BiInNa2Te4 (P2/m) / r²SCAN+rVV10 shifted to the HSE06 gap / static index of refraction (electronic only) 3.37 / optical permittivity ε_opt 11.3 / n at 589 nm 3.83 / long-wavelength birefringence 0.387 / birefringence at 589 nm 0.680 / photon energy at which the direct absorption coefficient reaches 1 μm⁻¹ 1.56 eV
GaNbRhRu (I-4m2) / r2SCAN meta-GGA / C_abs/V of a small sphere in water (400–700 nm) 6.4 μm²/μm³ / C_abs/V of a small sphere in water (700–1350 nm) 3.8 μm²/μm³
AlCo2Si (P4/mmm) / r2SCAN meta-GGA / calculated density 6.637 g/cc / mean nearest-neighbor separation 2.413 angstrom / average distance from Si to its 8 nearest neighbors 2.413 angstrom / average distance from Al to its 8 nearest neighbors 2.413 angstrom
C16H20Mo6N6O22Zn (P-1) / r²SCAN+rVV10 / compression modulus 34 GPa
Fe5PdRh4 (P4/mmm) / r2SCAN meta-GGA / average QTAIM atomic volume of Fe 10.4 Å^3 / average QTAIM atomic volume of Rh 16.6 Å^3 / average QTAIM atomic volume of Pd 16.7 Å^3
cubic diamond (C), Sn substitutional paired with a P substitutional / HSE06 hybrid DFT / association energy (energy cost of separating the pair) for E_F at the VBM -2.58 eV / association energy (energy cost of separating the pair) for E_F at midgap -2.58 eV / association energy (energy cost of separating the pair) for neutral defects -2.00 eV
CaRh4Sn4Sr3 (I4mm) / HSE06 hybrid DFT / ΔE_f -0.74 eV/atom
Ga6Pb5S15Zn (Ama2) / r2SCAN meta-GGA / E_hull 11 meV per atom / cohesive energy (E_coh) 3.64 eV/atom / calculated density 5.20 g/cc / E_form (SOC) -0.749 eV/atom [experiment: density = 5.36 g/cm³ (orthorhombic, calculated from X-ray cell)]